Computed values

| Crystal | Symmetry | Theory | Remark | Result |
|---|---|---|---|---|
| Bi7Ta3O18 | P1 | r²SCAN shifted to the HSE06 gap + SOC | - | absorption threshold for vertical transitions at α = 1 μm⁻¹ 3.61 eV; calculated excess of the optical onset over the energy gap 0.27 eV; absorption threshold for vertical transitions at α = 10 μm⁻¹ 3.99 eV; direct-transition absorption coefficient α(589 nm) 0.00 per μm; ideal solar cell efficiency for a 0.5 μm thick absorber with direct absorption only 0.9 % |
| triclinic C$_{15}$H$_{15}$MnN$_{4}$O$_{5}$ | No. 2 | r²SCAN+rVV10 shifted to the HSE06 gap | - | absorption threshold for vertical transitions at α = 1 μm⁻¹ 4.70 eV; calculated excess of the optical onset over the energy gap 0.03 eV; absorption threshold for vertical transitions at α = 10 μm⁻¹ 4.72 eV; direct-transition absorption coefficient α(589 nm) 0.00 per μm; ideal solar cell efficiency for a 0.5 μm thick absorber with direct absorption only 0.0 % |
| orthorhombic SnZnCd$_{2}$F$_{8}$ | No. 65 | r²SCAN shifted to the HSE06 gap | - | absorption threshold for vertical transitions at α = 1 μm⁻¹ 4.07 eV; calculated excess of the optical onset over the energy gap 0.22 eV; absorption threshold for vertical transitions at α = 10 μm⁻¹ 4.17 eV; direct-transition absorption coefficient α(589 nm) 0.00 per μm; ideal solar cell efficiency for a 0.5 μm thick absorber with direct absorption only 0.0 % |
| monoclinic CoO$_{2}$F$_{2}$ | No. 13 | r²SCAN+U+rVV10 shifted to the HSE06 gap | - | absorption threshold for vertical transitions at α = 1 μm⁻¹ 4.48 eV; absorption threshold for vertical transitions at α = 10 μm⁻¹ 4.50 eV; direct-transition absorption coefficient α(589 nm) 0.00 per μm; ideal solar cell efficiency for a 0.5 μm thick absorber with direct absorption only 0.0 % |
| orthorhombic PdSrRaF$_{6}$ | No. 41 | r²SCAN shifted to the HSE06 gap | - | absorption threshold for vertical transitions at α = 1 μm⁻¹ 4.39 eV; calculated excess of the optical onset over the energy gap 0.36 eV; absorption threshold for vertical transitions at α = 10 μm⁻¹ 6.73 eV; direct-transition absorption coefficient α(589 nm) 0.00 per μm; ideal solar cell efficiency for a 0.5 μm thick absorber with direct absorption only 0.0 % |
| K3Tb2ErO6 | C2/m | r²SCAN shifted to the HSE06 gap | 4f levels left out | absorption threshold for vertical transitions at α = 1 μm⁻¹ 5.73 eV; calculated excess of the optical onset over the energy gap 0.21 eV; absorption threshold for vertical transitions at α = 10 μm⁻¹ 5.86 eV; direct-transition absorption coefficient α(589 nm) 0.00 per μm; ideal solar cell efficiency for a 0.5 μm thick absorber with direct absorption only 0.0 % |
| rhombohedral ordered MgTe$_{0.75}$Se$_{0.25}$ | No. 160 | r²SCAN+rVV10 shifted to the HSE06 gap | - | absorption threshold for vertical transitions at α = 1 μm⁻¹ 3.08 eV; calculated excess of the optical onset over the energy gap 0.24 eV; absorption threshold for vertical transitions at α = 10 μm⁻¹ 4.26 eV; direct-transition absorption coefficient α(589 nm) 0.00 per μm; ideal solar cell efficiency for a 0.5 μm thick absorber with direct absorption only 4.5 % |
| trigonal lithium hexathiohypodiphosphate | No. 164 | r²SCAN shifted to the HSE06 gap | - | absorption threshold for vertical transitions at α = 1 μm⁻¹ 4.27 eV; calculated excess of the optical onset over the energy gap 0.54 eV; absorption threshold for vertical transitions at α = 10 μm⁻¹ 4.55 eV; direct-transition absorption coefficient α(589 nm) 0.00 per μm; ideal solar cell efficiency for a 0.5 μm thick absorber with direct absorption only 0.0 % |
| orthorhombic PbBaP$_{2}$O$_{7}$ | No. 62 | r²SCAN shifted to the HSE06 gap + SOC | - | absorption threshold for vertical transitions at α = 1 μm⁻¹ 5.64 eV; calculated excess of the optical onset over the energy gap 0.13 eV; absorption threshold for vertical transitions at α = 10 μm⁻¹ 5.72 eV; direct-transition absorption coefficient α(589 nm) 0.00 per μm; ideal solar cell efficiency for a 0.5 μm thick absorber with direct absorption only 0.0 % |
| triclinic C$_{17}$H$_{12}$FN$_{3}$OS$_{2}$ | No. 2 | r²SCAN+rVV10 shifted to the HSE06 gap | - | absorption threshold for vertical transitions at α = 1 μm⁻¹ 3.84 eV; calculated excess of the optical onset over the energy gap 0.04 eV; absorption threshold for vertical transitions at α = 10 μm⁻¹ 3.94 eV; direct-transition absorption coefficient α(589 nm) 0.00 per μm; ideal solar cell efficiency for a 0.5 μm thick absorber with direct absorption only 0.2 % |
| rhombohedral Rh$_{3}$RbCs$_{2}$F$_{12}$ | No. 166 | r²SCAN shifted to the HSE06 gap | - | absorption threshold for vertical transitions at α = 1 μm⁻¹ 3.30 eV; calculated excess of the optical onset over the energy gap 0.06 eV; absorption threshold for vertical transitions at α = 10 μm⁻¹ 3.93 eV; direct-transition absorption coefficient α(589 nm) 0.00 per μm; ideal solar cell efficiency for a 0.5 μm thick absorber with direct absorption only 2.2 % |
| orthorhombic CdTl$_{2}$KCl$_{5}$ | No. 71 | r²SCAN+rVV10 shifted to the HSE06 gap | - | absorption threshold for vertical transitions at α = 1 μm⁻¹ 4.19 eV; calculated excess of the optical onset over the energy gap 0.14 eV; absorption threshold for vertical transitions at α = 10 μm⁻¹ 5.04 eV; direct-transition absorption coefficient α(589 nm) 0.00 per μm; ideal solar cell efficiency for a 0.5 μm thick absorber with direct absorption only 0.0 % |